Crystal	Symmetry	Case	Method	Remark	Result
MgGeSe$_{2}$	P$\bar{3}$m1, trigonal	electrons as charge carriers	HSE06 + spin-orbit coupling	-	highest power factor over relaxation time (300 K) 18 ×10¹⁰ W/(m K² s); highest power factor over relaxation time (600 K) 69 ×10¹⁰ W/(m K² s); highest power factor over relaxation time (900 K) 130 ×10¹⁰ W/(m K² s)
Sr2CaIn2As4	C2/m	electrons	HSE06 + spin-orbit coupling	-	highest power factor over relaxation time (300 K) 9.9 ×10¹⁰ W/(m K² s); highest power factor over relaxation time (600 K) 25 ×10¹⁰ W/(m K² s); highest power factor over relaxation time (900 K) 40 ×10¹⁰ W/(m K² s)
CaMgSi$_{2}$O$_{6}$	C2/c, monoclinic	electrons as charge carriers	HSE06 + spin-orbit coupling	-	highest power factor over relaxation time (300 K) 2.9 ×10¹⁰ W/(m K² s); highest power factor over relaxation time (600 K) 8.0 ×10¹⁰ W/(m K² s); highest power factor over relaxation time (900 K) 15 ×10¹⁰ W/(m K² s)
Sr$_{4}$PdO$_{6}$	R$\bar{3}$c, rhombohedral	electrons as charge carriers	HSE06 + spin-orbit coupling	-	highest power factor over relaxation time (300 K) 20 ×10¹⁰ W/(m K² s); highest power factor over relaxation time (600 K) 29 ×10¹⁰ W/(m K² s); highest power factor over relaxation time (900 K) 30 ×10¹⁰ W/(m K² s)
Ca$_{4}$P$_{2}$Se	Fd$\bar{3}$m, cubic	electrons as charge carriers	r2SCAN + spin-orbit coupling	-	highest power factor over relaxation time (300 K) 2.8 ×10¹⁰ W/(m K² s); highest power factor over relaxation time (600 K) 7.6 ×10¹⁰ W/(m K² s); highest power factor over relaxation time (900 K) 13 ×10¹⁰ W/(m K² s)
BaCa(SO$_{4}$)$_{2}$	P$\bar{3}$m1, trigonal	electrons as charge carriers	r2SCAN + spin-orbit coupling	-	highest power factor over relaxation time (300 K) 3.4 ×10¹⁰ W/(m K² s); highest power factor over relaxation time (600 K) 9.4 ×10¹⁰ W/(m K² s); highest power factor over relaxation time (900 K) 16 ×10¹⁰ W/(m K² s)
HfZr$_{2}$Ni$_{4}$Sb$_{4}$	I$\bar{4}$2m, tetragonal	electrons as charge carriers	r2SCAN + spin-orbit coupling	The undoped crystal's own electrons and holes change the coefficient by 10 μV/K or more up to 10¹⁸ per cm³ at 600 K and up to 10¹⁹ at 900 K, and the second set's often at heavier doping and lower temperature too. Those values hang on the gap, and on giving electrons and holes the same relaxation time. HSE06 gives these bands a gap of 0.82 eV	highest power factor over relaxation time (300 K) 14 ×10¹⁰ W/(m K² s); highest power factor over relaxation time (600 K) 39 ×10¹⁰ W/(m K² s); highest power factor over relaxation time (900 K) 68 ×10¹⁰ W/(m K² s)
α-La$_{2}$S$_{3}$	-	valence-band holes	r2SCAN + spin-orbit coupling	The undoped crystal's own electrons and holes change the coefficient by 10 μV/K or more up to 10¹⁸ per cm³ at 900 K, and the second set's often at heavier doping and lower temperature too. Those values hang on the gap, and on giving electrons and holes the same relaxation time. r2SCAN usually makes a gap too narrow. HSE06 gives these bands a gap of 1.68 eV	highest power factor over relaxation time (300 K) 16 ×10¹⁰ W/(m K² s); highest power factor over relaxation time (600 K) 28 ×10¹⁰ W/(m K² s); highest power factor over relaxation time (900 K) 33 ×10¹⁰ W/(m K² s)
Ag2ZnSnTe4	I-4	electrons	r2SCAN + spin-orbit coupling	The undoped crystal's own electrons and holes change the coefficient by 10 μV/K or more up to 10¹⁸ per cm³ at 600 K and up to 10¹⁹ at 900 K, and the second set's often at heavier doping and lower temperature too. Those values hang on the gap, and on giving electrons and holes the same relaxation time. r2SCAN usually makes a gap too narrow. HSE06 gives these bands a gap of 0.69 eV	highest power factor over relaxation time (with a coefficient of at least 100 microvolt per K, 300 K) 4.1 ×10¹⁰ W/(m K² s)
K3Ag3As2	R-3m	electrons	HSE06 + spin-orbit coupling	-	highest power factor over relaxation time (with a coefficient of at least 100 microvolt per K, 300 K) 4.4 ×10¹⁰ W/(m K² s); highest power factor over relaxation time (with a coefficient of at least 100 microvolt per K, 600 K) 31 ×10¹⁰ W/(m K² s)
BaZnO$_{2}$	Cmcm, orthorhombic	electrons as charge carriers	HSE06 + spin-orbit coupling	-	highest power factor over relaxation time (with a coefficient of at least 100 microvolt per K, 600 K) 6.8 ×10¹⁰ W/(m K² s); highest power factor over relaxation time (with a coefficient of at least 100 microvolt per K, 900 K) 14 ×10¹⁰ W/(m K² s)
NaBeSb	P63/mmc	electrons	HSE06 + spin-orbit coupling	-	highest power factor over relaxation time (600 K) 74 ×10¹⁰ W/(m K² s); highest power factor over relaxation time (900 K) 120 ×10¹⁰ W/(m K² s)
wurtzite BeTe	P6$_{3}$mc, hexagonal	valence-band holes	HSE06 + spin-orbit coupling	-	highest power factor over relaxation time (with a coefficient of at least 100 microvolt per K, 300 K) 2.9 ×10¹⁰ W/(m K² s)
Ca3AlAs3	Pnma	holes	r2SCAN + spin-orbit coupling	The undoped crystal's own electrons and holes change the coefficient by 10 μV/K or more up to 10¹⁸ per cm³ at 900 K, and the second set's often at heavier doping and lower temperature too. Those values hang on the gap, and on giving electrons and holes the same relaxation time. r2SCAN usually makes a gap too narrow. HSE06 gives these bands a gap of 1.26 eV	highest power factor over relaxation time (300 K) 3.8 ×10¹⁰ W/(m K² s); highest power factor over relaxation time (600 K) 9.4 ×10¹⁰ W/(m K² s); highest power factor over relaxation time (900 K) 16 ×10¹⁰ W/(m K² s)
KAuSe	Cmcm	electrons	HSE06 + spin-orbit coupling	-	highest power factor over relaxation time (300 K) 4.7 ×10¹⁰ W/(m K² s); highest power factor over relaxation time (600 K) 21 ×10¹⁰ W/(m K² s); highest power factor over relaxation time (900 K) 46 ×10¹⁰ W/(m K² s)
BaZnGe	P6$_{3}$/mmc, hexagonal	electrons as charge carriers	HSE06 + spin-orbit coupling	-	highest power factor over relaxation time (300 K) 0.72 ×10¹⁰ W/(m K² s); highest power factor over relaxation time (600 K) 3.2 ×10¹⁰ W/(m K² s); highest power factor over relaxation time (900 K) 6.8 ×10¹⁰ W/(m K² s)